A (001) slab of powellite (calcium molybdate) (d_slab = 5.7 Å) was studied in r2SCAN, where its E_vac − E_CBM equals 3.63 eV.

Within r2SCAN, Cd3 Se2 Te1 (space group P3m1) ((0001) plane strained biaxially by -1.5%) is found to have an average volume per atom of 30.4 Å3/atom.

Within HSE06+SOC, electron transport in silver titanate (Ag2TiO3) (space group C2/c) is found to have a thermopower S with 1e+18 carriers/cm³ at 600 K of -622 μV/K, a thermopower S with 1e+19 carriers/cm³ at 600 K of -424 μV/K, a thermopower S with 1e+20 carriers/cm³ at 600 K of -233 μV/K and a thermopower S with 1e+21 carriers/cm³ at 600 K of -69 μV/K.

Within r2SCAN, Co1 P4 Ru1 (space group P2/m) is found to have a rigidity modulus of 141 GPa, an E of 338 GPa, a Poisson ratio of 0.20, a mass density of 5.71 g/cm3, an inverse volume compressibility of 180 GPa and an elastic anisotropy index Aᵁ of 0.65.

Within r2SCAN+rVV10, Br4 Ce1 H2 Nd1 (space group P-6m2) is found to have a Br 4p electron count per atom (filled states) of 5.3 and a barycentre of the filled part of the Br 4p band referenced to the valence band edge Ev of -3.73 eV.

Ce4MgTi3O12 (space group P-1) was studied in r2SCAN+U, where its m*h (12° off [11−1]) equals 5.1 m_0, its m*h (21° off [011]) equals 6.2 m_0 and its effective hole mass along a direction 23° from the a axis equals 21 m_0.

RaSrBiAsO6 (space group R3) (on the lattice of BaSrBiAsO6) was studied in HSE06, where its calculated band gap equals 2.76 eV.

Within SevenNet-0 (machine-learned potential), TmCuGe (space group P63mc) (-1.2% uniaxial strain along [11-20]) is found to have an average volume per atom of 18.3 Å3/atom.

Within r2SCAN, Ge4 La2 Nb1 Pt3 (space group P-4m2) is found to have a free-carrier plasma frequency of 3.24 eV, a square root of the mean-square Fermi velocity of 4.90 ×10⁵ m/s, a ρλ of 26.4 ×10⁻¹⁶ Ω m², a minimum unscreened plasma frequency of 0.97 eV, a maximum plasma frequency of 3.91 eV and an electrical resistivity times electron mean free path (ρ·λ) for transport along the best axis of 18.3 ×10⁻¹⁶ Ω m².

ordered Ga0.5Al0.5BO3 (space group R-3) was studied in r2SCAN, where its frequency of the highest phonon mode equals 1437 cm^-1, its ωLO,max at Γ equals 1437 cm^-1, its DOS-weighted average phonon frequency ωav equals 589 cm^-1, its Debye temperature from the mean phonon frequency equals 1130 K, its largest gap in the phonon spectrum equals 291 cm^-1 and its ZPE equals 109.6 meV/atom.

Ca3Mg2Cu2P4 (space group P-3m1) was studied in r2SCAN, where its c13 equals 32.65 GPa, its c33 equals 108.8 GPa, its c44 equals 47.42 GPa, its VRH Poisson's ratio equals 0.208, its polycrystalline longitudinal sound velocity equals 6.566 km/s and its transverse wave speed cT in a polycrystalline solid equals 3.987 km/s.

Within DD-r2SCANH with spin-orbit coupling, RaPb2TeSe2 (space group P-3m1) is found to have a calculated band gap of 1.21 eV.

Within r2SCAN+rVV10, C9H14ClNO6 (space group C2/c) is found to have a calculated band gap of 3.47 eV.

Ho1 In1 Rh1 (space group P-62m) was studied in r2SCAN, where its interband contribution to ε2 at 0.5 eV equals 102, its interband contribution to ε2 at 0.75 eV equals 69, its interband contribution to ε2 at 1 eV equals 35, its interband contribution to ε2 at 1.25 eV equals 28, its interband contribution to ε2 at 1.5 eV equals 18 and its interband contribution to ε2 at 2 eV equals 13.

Within r2SCAN, F6 K1 Mg2 Tl1 (space group P4/mmm) is found to have a stiffness matrix element C11 of 137 GPa, a stiffness matrix element C12 of 50.3 GPa, a stiffness matrix element C13 of 50.0 GPa, a stiffness matrix element C33 of 136 GPa, a stiffness matrix element C44 of 48.3 GPa and a stiffness matrix element C66 of 49.1 GPa.

Within r2SCAN, BaSrAuGeSi2 (space group Fmmm) is found to have an interband contribution to ε2 at 0.5 eV of 13, an interband contribution to ε2 at 0.75 eV of 19, an interband contribution to ε2 at 1 eV of 16, an interband contribution to ε2 at 1.25 eV of 14, an interband contribution to ε2 at 1.5 eV of 15 and an interband contribution to ε2 at 2 eV of 15.